Calculated properties

rhombohedral LiBi₂NbO₆ (space group R3, rhombohedral) (R3 site ordering, fraction of unlike pairs = 67%) was studied in DFT-HSE06 (remark: doubtful: a label or description may not fit the structure that was computed), where its onset of strong absorption (10 per μm) equals 3.866 eV, its reflectance at 589 nm equals 19.25 %, its refractive index at 589 nm equals 2.564, its extinction coefficient at 589 nm equals 0.000, its refractive index at 193 nm equals 2.425 and its extinction coefficient at 193 nm equals 1.879.
Within evGW0@r2SCAN, coesite (SiO2) (space group C2/c) (+2% biaxial strain in the (100) plane) is found to have an onset of strong absorption (10 per μm) of 10.73 eV, a reflectance at 589 nm of 3.933 %, a refractive index at 589 nm of 1.495, an extinction coefficient at 589 nm of 0.000, a refractive index at 193 nm of 1.563 and an extinction coefficient at 193 nm of 0.000. When unstrained SiO2 (coesite, monoclinic, C2/c) is measured, the refractive index is 1.599 (at 589 nm).
Within DFT-PBEsol, tetragonal LiAgCrO₄ (space group I4̄, tetragonal) (uniaxially strained by +3.6% along [001], zero transverse strain) is found to have an onset of strong absorption (10 per μm) of 1.882 eV, a reflectance at 589 nm of 30.39 %, a refractive index at 589 nm of 3.090, an extinction coefficient at 589 nm of 1.014, a refractive index at 193 nm of 1.795 and an extinction coefficient at 193 nm of 0.939.
Within LAK, CO2 (space group P42/mnm) (at 2 GPa) is found to have an onset of strong absorption (10 per μm) of 8.639 eV, a reflectance at 589 nm of 4.936 %, a refractive index at 589 nm of 1.571, an extinction coefficient at 589 nm of 0.000, a refractive index at 193 nm of 1.784 and an extinction coefficient at 193 nm of 0.000. As measured, CO2 (cubic) at ambient pressure has a refractive index of 1.4 (at 589 nm, solid CO2).